tetragonal La5Si3 (I4/mcm) / DFT (r2SCAN) / lowest zone-center optical phonon frequency 23 cm⁻¹ / maximum phonon frequency ω_max at the Gamma point (no NAC) 285 cm⁻¹
orthorhombic Gd2W3O12 (gadolinium tungstate) (Pbcn) / DFT (r2SCAN) / lowest zone-center optical phonon frequency 27 cm⁻¹